At the r2SCAN level, Fr₃CmSb₂O₆ [No. 164] shows a valence-band separation E_v1 − E_v2 within the VBM spin channel of 0.29 eV. At the r²SCAN+U level, K₃VSi₂O₇ [No. 63] shows a valence-band separation E_v1 − E_v2 within the VBM spin channel of 0.00 eV. According to r2SCAN, Eu₂MnH₆ [No. 225] has a valence-band separation E_v1 − E_v2 within the VBM spin channel of 0.00 eV. At the r²SCAN+U level, ZnMnSnO₄ [No. 74] shows a valence-band separation E_v1 − E_v2 within the VBM spin channel of 0.00 eV. According to r²SCAN+U, Na₂Ni₃(PO₄)₂(OH)₂ [No. 12] has a valence-band separation E_v1 − E_v2 within the VBM spin channel of 0.04 eV. According to r2SCAN, Gd₂W₂O₉ [No. 63] has a valence-band separation E_v1 − E_v2 within the VBM spin channel of 0.00 eV. According to r2SCAN, AgCuAlF₆ [No. 163] has a valence-band separation E_v1 − E_v2 within the VBM spin channel of 0.08 eV. According to r²SCAN+U, RaLa₂Cr₂TiO₉ [No. 65] has a valence-band separation E_v1 − E_v2 within the VBM spin channel of 0.00 eV.